First-principles data

Si₃GeTa₂ (No. 22) by PET-OMat-S (machine-learned potential) => cell volume V 396.2 Å³, number of formula units Z 4
Cu2AlGaO4 (R-3m) by GAM => cell volume V (hexagonal axes) 268.2 Å³, number of formula units Z 3
Al₃GaAsSb₃ (No. 160) by PET-OMAD-S (machine-learned potential) => cell volume V (hexagonal axes) 656.6 Å³, number of formula units Z 3, volume per atom 27.36 Å³
ZnInYLa (No. 216) by HSE06 => cell volume V (16 atoms) 435.2 Å³
Bi₂Li (No. 123) by r2SCAN => cell volume V 81.99 Å³, number of atoms in the cell 3
BaPdCuGa (R3m) by TM => cell volume V (hexagonal axes) 272.8 Å³, number of atoms in the cell 12
WTaGeSi₃ (No. 99) by HSEsol => cell volume V 84.31 Å³, number of atoms in the cell 6
TaLaCaSrO₆ (No. 8) by OFR2 => cell volume V 290.7 Å³, number of atoms in the cell 20